DFT results

[r²SCAN] Sr2PbSnO6 (space group P21/c, monoclinic): hole mass (at 12° from a) = 2.3 m_e, hole mass (along b) = 2.6 m_e, hole mass (at 12° from the normal to the ab plane) = 3.0 m_e
[r2SCAN+rVV10] BaSnS3 (space group C2/c, monoclinic): hole mass (along b) = 0.37 m_e, hole mass (at 2° from [10−1]) = 1.1 m_e, hole mass (at 5° from [101]) = 4.2 m_e